Formula	Space group	Method	DMC cohesive energy [eV atom⁻¹]
tetragonal Ba3Zr2S7	I4/mmm	diffusion Monte Carlo on cohesion (with LDA's fixed nodes)	5.40
orthorhombic NaSi2N3	Cmc2_1	diffusion Monte Carlo on cohesion (with LDA's fixed nodes)	5.39